r2SCAN predicts that Sr₂Pd₆Sn intermetallic (C2/m) has an energy above hull of 35 meV/atom, a cohesive energy of 4.09 eV/atom, a states at Fermi level of 0.27 per eV per atom, an unenhanced Sommerfeld coefficient of 5.67 mJ/(mol K²), a density of 8.54 g/cm³ and a formation energy with spin-orbit coupling of -0.594 eV/atom.

r2SCAN predicts that Ba₂Au₃In₄Bi intermetallic (P-4m2) has an energy above hull of 58 meV/atom, a cohesive energy of 3.23 eV/atom, a states at Fermi level of 0.38 per eV per atom, an unenhanced Sommerfeld coefficient of 8.9 mJ/(mol K²), a density of 9.15 g/cm³ and a formation energy with spin-orbit coupling of -0.606 eV/atom.

r2SCAN predicts that AuZnAl intermetallic (Fddd) has an energy above hull of 33 meV/atom, a cohesive energy of 3.14 eV/atom, a states at Fermi level of 0.31 per eV per atom, an unenhanced Sommerfeld coefficient of 2.16 mJ/(mol K²), a density of 8.83 g/cm³ and a formation energy with spin-orbit coupling of -0.345 eV/atom.

r2SCAN predicts that Sr₅Tl₃ intermetallic (I4/mcm) has an energy above hull of 17 meV/atom, a cohesive energy of 2.32 eV/atom, a states at Fermi level of 0.61 per eV per atom, an unenhanced Sommerfeld coefficient of 11.52 mJ/(mol K²), a density of 5.55 g/cm³ and a formation energy with spin-orbit coupling of -0.472 eV/atom.

r2SCAN+rVV10 predicts that Si2Te (Cmcm) has an energy above hull of 41 meV/atom, a cohesive energy of 4.05 eV/atom, a states at Fermi level of 0.08 per eV per atom, an unenhanced Sommerfeld coefficient of 0.54 mJ/(mol K²), a density of 3.93 g/cm³ and a formation energy with spin-orbit coupling of 0.003 eV/atom.

r2SCAN gives NbPt₆Ga intermetallic (P4/mmm) an energy above hull of 4 meV/atom, a cohesive energy of 6.03 eV/atom, a states at Fermi level of 0.22 per eV per atom, an unenhanced Sommerfeld coefficient of 4.08 mJ/(mol K²), a density of 18.04 g/cm³ and a formation energy with spin-orbit coupling of -0.581 eV/atom.

r2SCAN predicts that Ni₂IrSb₆ (nickel iridium antimonide) (P-31m) has an energy above hull of 69 meV/atom, a cohesive energy of 3.75 eV/atom, a states at Fermi level of 0.29 per eV per atom, an unenhanced Sommerfeld coefficient of 6.12 mJ/(mol K²), a density of 8.90 g/cm³ and a formation energy with spin-orbit coupling of -0.226 eV/atom.

r2SCAN+rVV10 predicts that Sn2AsTe (P-3m1) has an energy above hull of 45 meV/atom, a cohesive energy of 3.27 eV/atom, a states at Fermi level of 0.49 per eV per atom, an unenhanced Sommerfeld coefficient of 4.60 mJ/(mol K²), a density of 6.72 g/cm³ and a formation energy with spin-orbit coupling of -0.136 eV/atom.

r2SCAN+rVV10 gives AuSnTe₄ (gold tin telluride) (P2/m) an energy above hull of 78 meV/atom, a cohesive energy of 2.94 eV/atom, a states at Fermi level of 0.38 per eV per atom, an unenhanced Sommerfeld coefficient of 5.34 mJ/(mol K²), a density of 7.15 g/cm³ and a formation energy with spin-orbit coupling of -0.054 eV/atom.

r2SCAN gives Ca2LaGe4 (Immm) an energy above hull of 36 meV/atom, a cohesive energy of 4.10 eV/atom, a states at Fermi level of 0.44 per eV per atom, an unenhanced Sommerfeld coefficient of 7.28 mJ/(mol K²) and a density of 5.00 g/cm³.

r2SCAN gives Au6Zn12Sn (R-3m) an energy above hull of 69 meV/atom, a cohesive energy of 2.30 eV/atom, a states at Fermi level of 0.26 per eV per atom, an unenhanced Sommerfeld coefficient of 11.6 mJ/(mol K²), a density of 10.52 g/cm³ and a formation energy with spin-orbit coupling of -0.131 eV/atom.

r2SCAN gives La₄RuZn intermetallic (C2/c) an energy above hull of 86 meV/atom, a cohesive energy of 4.12 eV/atom, a states at Fermi level of 1.08 per eV per atom, an unenhanced Sommerfeld coefficient of 15.30 mJ/(mol K²) and a density of 6.26 g/cm³.

r2SCAN+U+rVV10 gives TlPbCo₂Br₈ (thallium lead cobalt bromide) (R-3) an energy above hull of 120 meV/atom, a states at Fermi level of 0.66 per eV per atom, an unenhanced Sommerfeld coefficient of 18.6 mJ/(mol K²), a density of 5.25 g/cm³ and a formation energy with spin-orbit coupling of -0.627 eV/atom.

r2SCAN predicts that NiPSe (P2₁/c) has an energy above hull of 49 meV/atom, a cohesive energy of 3.85 eV/atom, a states at Fermi level of 0.52 per eV per atom, an unenhanced Sommerfeld coefficient of 3.66 mJ/(mol K²) and a density of 5.86 g/cm³.

r2SCAN gives SrCa₂YAu₄ intermetallic (R-3m) an energy above hull of 46 meV/atom, a cohesive energy of 3.80 eV/atom, a states at Fermi level of 0.60 per eV per atom, an unenhanced Sommerfeld coefficient of 11.28 mJ/(mol K²), a density of 8.93 g/cm³ and a formation energy with spin-orbit coupling of -0.840 eV/atom.

r2SCAN predicts that Ca₃Pt₂ intermetallic (P-3m1) has an energy above hull of 41 meV/atom, a cohesive energy of 4.39 eV/atom, a states at Fermi level of 0.36 per eV per atom, an unenhanced Sommerfeld coefficient of 4.30 mJ/(mol K²), a density of 6.78 g/cm³ and a formation energy with spin-orbit coupling of -0.823 eV/atom.